r2SCAN run on trigonal ScHf₂N₃ (scandium hafnium nitride) in P3̄m1 finished: hull distance = 11 meV atom⁻¹, cohesion energy = 7.22 eV/atom, density of states at the Fermi energy = 0.24 per eV per atom, γ_bare = 3.42 mJ/(mol K²), ρ = 10.68 g/cm3, ΔE_f with SOC = -2.031 eV/atom
r2SCAN run on monoclinic SrAg₂RhF₈ (strontium silver rhodium fluoride) in P2/m finished: hull distance = 34 meV atom⁻¹, cohesion energy = 3.85 eV/atom, density of states at the Fermi energy = 0.36 per eV per atom, γ_bare = 10.3 mJ/(mol K²), ρ = 5.44 g/cm3
r2SCAN run on cubic TiMnIrSn intermetallic in F4̄3m finished: hull distance = 126 meV atom⁻¹, cohesion energy = 5.00 eV/atom, density of states at the Fermi energy = 0.46 per eV per atom, γ_bare = 4.36 mJ/(mol K²), ρ = 10.79 g/cm3, ΔE_f with SOC = -0.420 eV/atom
r2SCAN run on tetragonal ScZrAsP in P4/mmm finished: hull distance = 39 meV atom⁻¹, cohesion energy = 5.53 eV/atom, density of states at the Fermi energy = 0.34 per eV per atom, γ_bare = 3.20 mJ/(mol K²), ρ = 5.18 g/cm3
r2SCAN+U run on orthorhombic CuPt₂RhO₆ (copper platinum rhodium oxide) in Cmmm finished: hull distance = 81 meV atom⁻¹, density of states at the Fermi energy = 0.36 per eV per atom, γ_bare = 8.6 mJ/(mol K²), ρ = 9.76 g/cm3, ΔE_f with SOC = -0.768 eV/atom
r2SCAN run on rhombohedral Sc₄Ru₂Cu intermetallic in R3̄m finished: hull distance = 88 meV atom⁻¹, cohesion energy = 5.06 eV/atom, density of states at the Fermi energy = 0.68 per eV per atom, γ_bare = 11.27 mJ/(mol K²), ρ = 5.75 g/cm3
r2SCAN run on monoclinic La₂Cu₃Au₂ intermetallic in C2/m finished: hull distance = 64 meV atom⁻¹, cohesion energy = 4.23 eV/atom, density of states at the Fermi energy = 0.51 per eV per atom, γ_bare = 8.47 mJ/(mol K²), ρ = 9.61 g/cm3, ΔE_f with SOC = -0.473 eV/atom
r2SCAN run on triclinic V₂Mn₂₁C₆ (vanadium manganese carbide) in P1 finished: hull distance = 119 meV atom⁻¹, cohesion energy = 4.26 eV/atom, density of states at the Fermi energy = 0.49 per eV per atom, γ_bare = 33.6 mJ/(mol K²), ρ = 7.17 g/cm3
r2SCAN run on orthorhombic Sr₅Si₆ (strontium silicide) in Cmmm finished: hull distance = 10 meV atom⁻¹, cohesion energy = 3.87 eV/atom, density of states at the Fermi energy = 0.49 per eV per atom, γ_bare = 12.5 mJ/(mol K²), ρ = 3.48 g/cm3
r2SCAN run on orthorhombic KAg₃F₆ (potassium silver fluoride) in Cmmm finished: hull distance = 22 meV atom⁻¹, cohesion energy = 3.11 eV/atom, density of states at the Fermi energy = 0.14 per eV per atom, γ_bare = 3.4 mJ/(mol K²), ρ = 4.78 g/cm3
r2SCAN+rVV10 run on La5AsTe4 in I4/mmm finished: hull distance = 22 meV atom⁻¹, cohesion energy = 5.27 eV/atom, density of states at the Fermi energy = 0.57 per eV per atom, γ_bare = 13.5 mJ/(mol K²), ρ = 6.47 g/cm3, ΔE_f with SOC = -1.843 eV/atom
r2SCAN run on Pd5AgAs in P4/mmm finished: hull distance = 0.0 meV atom⁻¹, cohesion energy = 4.00 eV/atom, density of states at the Fermi energy = 0.38 per eV per atom, γ_bare = 6.16 mJ/(mol K²), ρ = 10.64 g/cm3
r2SCAN+U run on Cs3RbPu2Br9 in C2/m finished: hull distance = 15 meV atom⁻¹, density of states at the Fermi energy = 0.43 per eV per atom, γ_bare = 15.0 mJ/(mol K²), ρ = 4.16 g/cm3, total DOS at the Fermi energy calculated with SOC = 0.44 per eV per atom
r2SCAN run on orthorhombic Ag₅InGa₂ intermetallic in Immm finished: hull distance = 56 meV atom⁻¹, cohesion energy = 2.78 eV/atom, density of states at the Fermi energy = 0.29 per eV per atom, γ_bare = 5.44 mJ/(mol K²), ρ = 9.21 g/cm3
r2SCAN run on NiIrSn2 in Pnnm finished: hull distance = 0.0 meV atom⁻¹, cohesion energy = 4.84 eV/atom, density of states at the Fermi energy = 0.42 per eV per atom, γ_bare = 4.00 mJ/(mol K²), ρ = 11.01 g/cm3, ΔE_f with SOC = -0.253 eV/atom
r2SCAN run on orthorhombic FrLiAmO₃ (francium lithium americium oxide) in Cmcm finished: hull distance = 0.0 meV atom⁻¹, density of states at the Fermi energy = 0.26 per eV per atom, γ_bare = 3.66 mJ/(mol K²), ρ = 8.15 g/cm3, ΔE_f with SOC = -2.449 eV/atom
r2SCAN run on trigonal CaY₂Ag₃ intermetallic in P3̄m1 finished: hull distance = 17 meV atom⁻¹, cohesion energy = 3.46 eV/atom, density of states at the Fermi energy = 0.60 per eV per atom, γ_bare = 8.52 mJ/(mol K²), ρ = 6.23 g/cm3
r2SCAN run on rhombohedral NiCoTe₆ (nickel cobalt telluride) in R3̄ finished: hull distance = 117 meV atom⁻¹, cohesion energy = 2.91 eV/atom, density of states at the Fermi energy = 0.59 per eV per atom, γ_bare = 11.04 mJ/(mol K²), ρ = 7.72 g/cm3, ΔE_f with SOC = -0.038 eV/atom
r2SCAN+rVV10 run on monoclinic EuSb₂F₁₂ in C2 finished: hull distance = 51 meV atom⁻¹, cohesion energy = 4.09 eV/atom, density of states at the Fermi energy = 0.18 per eV per atom, γ_bare = 6.5 mJ/(mol K²), ρ = 4.66 g/cm3, ΔE_f with SOC = -2.841 eV/atom
r2SCAN+rVV10 run on rhombohedral La₈As₃PSe₄ in R3̄m finished: hull distance = 1 meV atom⁻¹, cohesion energy = 5.70 eV/atom, density of states at the Fermi energy = 0.41 per eV per atom, γ_bare = 15.5 mJ/(mol K²), ρ = 6.12 g/cm3
r2SCAN run on tetragonal LaSc₂Ga₂ intermetallic in I4/mmm finished: hull distance = 54 meV atom⁻¹, cohesion energy = 4.10 eV/atom, density of states at the Fermi energy = 0.67 per eV per atom, γ_bare = 7.90 mJ/(mol K²), ρ = 5.04 g/cm3
r2SCAN run on monoclinic Pa₅Zr intermetallic in C2/m finished: hull distance = 14 meV atom⁻¹, cohesion energy = 6.25 eV/atom, density of states at the Fermi energy = 1.75 per eV per atom, γ_bare = 24.72 mJ/(mol K²), ρ = 14.25 g/cm3, ΔE_f with SOC = 0.007 eV/atom
r2SCAN run on rhombohedral Y₂Rh₃Zn intermetallic in R3̄m finished: hull distance = 0.0 meV atom⁻¹, cohesion energy = 5.11 eV/atom, density of states at the Fermi energy = 0.60 per eV per atom, γ_bare = 8.52 mJ/(mol K²), ρ = 8.68 g/cm3
r2SCAN run on hexagonal Sc₆Rh₅Al₇ intermetallic in P6₃/mcm finished: hull distance = 0.0 meV atom⁻¹, cohesion energy = 5.21 eV/atom, density of states at the Fermi energy = 0.49 per eV per atom, γ_bare = 20.9 mJ/(mol K²), ρ = 5.40 g/cm3
r2SCAN run on monoclinic Li₂PaCoH₈ (lithium protactinium cobalt hydride) in P2/m finished: hull distance = 64 meV atom⁻¹, cohesion energy = 3.06 eV/atom, density of states at the Fermi energy = 0.18 per eV per atom, γ_bare = 5.2 mJ/(mol K²), ρ = 5.41 g/cm3, ΔE_f with SOC = -0.316 eV/atom
r2SCAN run on Ba2MgIn in Imm2 finished: hull distance = 73 meV atom⁻¹, cohesion energy = 2.35 eV/atom, density of states at the Fermi energy = 0.52 per eV per atom, γ_bare = 4.92 mJ/(mol K²), ρ = 4.41 g/cm3
r2SCAN run on hexagonal MnCuGa intermetallic in P6̄2m finished: hull distance = 32 meV atom⁻¹, cohesion energy = 3.48 eV/atom, density of states at the Fermi energy = 0.37 per eV per atom, γ_bare = 2.61 mJ/(mol K²), ρ = 7.57 g/cm3
r2SCAN run on tetragonal Sc₂HfAl₉ intermetallic in P4/mmm finished: hull distance = 4 meV atom⁻¹, cohesion energy = 4.36 eV/atom, density of states at the Fermi energy = 0.30 per eV per atom, γ_bare = 8.5 mJ/(mol K²), ρ = 4.18 g/cm3, ΔE_f with SOC = -0.462 eV/atom
r2SCAN run on tetragonal HfNbMn₂ intermetallic in I4/mmm finished: hull distance = 125 meV atom⁻¹, cohesion energy = 4.83 eV/atom, density of states at the Fermi energy = 0.50 per eV per atom, γ_bare = 4.72 mJ/(mol K²), ρ = 9.30 g/cm3, ΔE_f with SOC = -0.021 eV/atom
r2SCAN run on tetragonal Sc₄Pd₅In intermetallic in P4/mmm finished: hull distance = 40 meV atom⁻¹, cohesion energy = 4.76 eV/atom, density of states at the Fermi energy = 0.55 per eV per atom, γ_bare = 12.9 mJ/(mol K²), ρ = 7.72 g/cm3
r2SCAN run on orthorhombic Y₄Al₃Sn intermetallic in Pmm2 finished: hull distance = 43 meV atom⁻¹, cohesion energy = 4.41 eV/atom, density of states at the Fermi energy = 0.57 per eV per atom, γ_bare = 10.64 mJ/(mol K²), ρ = 4.43 g/cm3, ΔE_f with SOC = -0.591 eV/atom
r2SCAN run on Ir9In5B4 in P-62m finished: hull distance = 0.0 meV atom⁻¹, cohesion energy = 5.90 eV/atom, density of states at the Fermi energy = 0.34 per eV per atom, γ_bare = 14.4 mJ/(mol K²), ρ = 13.92 g/cm3, ΔE_f with SOC = -0.273 eV/atom